DFT results

MnTe (manganese telluride) (space group F-43m), type: rock salt; derived from the RPA on a second structure type (on r²SCAN's orbitals); unsigned energy difference vs. the rock salt polymorph (RPA) 3 meV/atom